DFT results

With r2SCAN+rVV10 with HSE06 band edges, we obtain for Fm-3m LaMg3(100) on I4/mcm SrS2(001) (remark: this method failed a lab check: a barrier's change between two metals on one substrate) an electron barrier of 0.50 eV and a hole barrier of 1.88 eV.

With r2SCAN with HSE06 band edges, we obtain for the TaNi₂/c-BN(001) interface (remark: this method failed its lab check) an electron barrier of 3.11 eV and a hole barrier of 2.68 eV.

With r2SCAN with HSE06 band edges, we obtain for TiSi2 on AlN(000-1) (remark: this method failed its lab check) an electron barrier of 2.08 eV and a hole barrier of 3.53 eV.

Calculations on the gold/Ga₂AsSb(110) interface with r2SCAN with HSE06 band edges (remark: this method failed a lab check: a barrier's change between two contacts on one III–V crystal; this method failed a lab check: a barrier's change between two nitrides or other such compounds on Si or Ge) yield an electron barrier of 0.26 eV and a hole barrier of 0.15 eV.

With r2SCAN with HSE06 band edges, we obtain for the tungsten diphosphide/4H-SiC(000-1) interface (remark: this method failed its lab check) an electron barrier of 1.77 eV and a hole barrier of 1.36 eV.

Calculations on the Ti₅Sn₃/Ga₂AsP(110) interface with r2SCAN with HSE06 band edges (remark: this method failed its lab check) yield an electron barrier of 0.94 eV and a hole barrier of 0.87 eV.

With r2SCAN with HSE06 band edges, we obtain for the erbium/Ga₂AsSb(001) interface (remark: this method failed a lab check: a barrier's change between two contacts on one III–V crystal; this method failed a lab check: a barrier's change between two nitrides or other such compounds on Si or Ge; 4f levels left out) an electron barrier of 0.112 eV and a hole barrier of 0.299 eV.

With r2SCAN with HSE06 band edges, we obtain for the rhodium monoarsenide/SiGe(001) interface (remark: this method failed its lab check) an electron barrier of 0.85 eV and a hole barrier of 0.19 eV.

Calculations on a-Ta₀.₇Ca₀.₃O₂.₀₅ on 4H-SiC with r2SCAN with hybrid band edges (remark: a learned potential made the glass; this method failed a lab check: barrier for electrons) yield an electron barrier of 0.389 eV.

Calculations on a-Al₀.₉Ba₀.₁O₁.₀₅N₀.₂₆ on 4H-SiC with r2SCAN with hybrid band edges (remark: a learned potential made the glass; this method failed a lab check: barrier for electrons) yield an electron barrier of 0.718 eV.

With r2SCAN with hybrid band edges, we obtain for a-Si₃N₄ on indium arsenide (remark: a learned potential made the glass; this method failed its lab check) an electron barrier of 3.179 eV and a hole barrier of 1.24 eV.

Calculations on YAu on ZnO(10-10) with r2SCAN with HSE06 band edges (remark: this method failed its lab check) yield an electron barrier of -0.27 eV and a hole barrier of 2.77 eV.

With r2SCAN with HSE06 band edges, we obtain for the thallium/InAlAs₂(110) interface (remark: this method failed a lab check: a barrier's change between two contacts on one III–V crystal; this method failed a lab check: a barrier's change between two nitrides or other such compounds on Si or Ge) an electron barrier of 0.68 eV and a hole barrier of 0.68 eV.

With r2SCAN with HSE06 band edges, we obtain for the ZrNi₂Ga/zinc oxide (0001) interface (remark: this method failed its lab check) an electron barrier of -0.79 eV and a hole barrier of 3.29 eV.

Calculations on a cubic platinum(111)/tetragonal cadmium diarsenide (100) stack, coincidence cell 2 with r2SCAN+rVV10 with HSE06 band edges (remark: this method failed a lab check: a barrier's change between two metals on one substrate) yield an electron barrier of 0.0828 eV and a hole barrier of 0.827 eV.

With r2SCAN+rVV10 with HSE06 band edges, we obtain for a hexagonal rhenium(10-10)/orthorhombic aluminum tetraoxycarbide (010) stack (remark: this method failed a lab check: a barrier's change between two metals on one substrate) an electron barrier of 1.70 eV and a hole barrier of 3.50 eV.

With r2SCAN with HSE06 band edges, we obtain for the HfRu/3C-SiC(001) interface (remark: this method failed its lab check) an electron barrier of 0.35 eV and a hole barrier of 1.87 eV.

Calculations on a tetragonal PdHg(101)/hexagonal zinc oxide (11-20) stack with r2SCAN+rVV10 with HSE06 band edges (remark: this method failed a lab check: a barrier's change between two metals on one substrate) yield an electron barrier of 0.49 eV and a hole barrier of 2.03 eV.

With r2SCAN+rVV10 with HSE06 band edges, we obtain for a tetragonal diplatinum silicide (112)/cubic strontium oxide (100) stack (remark: this method failed a lab check: a barrier's change between two metals on one substrate) an electron barrier of 3.22 eV and a hole barrier of 1.55 eV.

With r2SCAN+rVV10 with HSE06 band edges, we obtain for single-layer zirconium nitride chloride/gallium(010) (remark: this method failed a lab check: a barrier's change between two contacts, against spectra) an electron barrier of 0.236 eV and a hole barrier of 2.645 eV.

Calculations on P6/mmm ThNi2(10-10) on Fm-3m GeTe(111) with r2SCAN+rVV10 with HSE06 band edges (remark: this method failed a lab check: a barrier's change between two metals on one substrate) yield an electron barrier of 0.55 eV and a hole barrier of -0.27 eV.

Calculations on TaRu on ZnO(0001) with r2SCAN with HSE06 band edges (remark: this method failed its lab check) yield an electron barrier of -0.60 eV and a hole barrier of 3.10 eV.

Calculations on a film of bismuth(0001) on barium sulfate (001) (baryte type) with r2SCAN+rVV10 with HSE06 band edges yield an electron barrier of 4.26 eV.

With r2SCAN+rVV10 with HSE06 band edges, we obtain for Ag(001) on YF3(001) (β-YF3 structure) an electron barrier of 4.23 eV.

Calculations on Ni2Si on InAs(001) with r2SCAN with HSE06 band edges (remark: this method failed a lab check: a barrier's change between two contacts on one III–V crystal; this method failed a lab check: a barrier's change between two nitrides or other such compounds on Si or Ge) yield an electron barrier of -0.309 eV and a hole barrier of 0.558 eV.

With r2SCAN with HSE06 band edges, we obtain for the zirconium monogermanide/germanium(001) interface an electron barrier of 0.52 eV and a hole barrier of 0.13 eV.

With r2SCAN+rVV10 with HSE06 band edges, we obtain for a film of sodium(110) on potassium magnesium fluoride (110) (cubic perovskite type) an electron barrier of 1.99 eV.

Calculations on a hexagonal zirconium diboride (10-11)/tetragonal strontium disulfide (001) stack with r2SCAN+rVV10 with HSE06 band edges (remark: this method failed a lab check: a barrier's change between two metals on one substrate) yield an electron barrier of 1.31 eV and a hole barrier of 1.06 eV.

With r2SCAN+rVV10 with HSE06 band edges, we obtain for an orthorhombic platinum silicide (100)/monoclinic neodymium phosphate (001) stack (remark: this method failed a lab check: a barrier's change between two metals on one substrate; 4f levels left out) an electron barrier of 3.19 eV and a hole barrier of 4.33 eV.

With r2SCAN with HSE06 band edges, we obtain for the platinum ditelluride/diamond(110) interface (remark: this method failed its lab check) an electron barrier of 4.28 eV and a hole barrier of 1.02 eV.

With r2SCAN+rVV10 with HSE06 band edges, we obtain for a trigonal IrGe₄(0001)/trigonal hafnium disulfide (0001) stack (remark: this method failed a lab check: a barrier's change between two metals on one substrate) an electron barrier of 0.22 eV and a hole barrier of 1.62 eV.

Calculations on an orthorhombic Pd₃S(001)/trigonal lanthanum oxysulfide (0001) stack with r2SCAN+rVV10 with HSE06 band edges (remark: this method failed a lab check: a barrier's change between two metals on one substrate) yield an electron barrier of 2.26 eV and a hole barrier of 1.83 eV.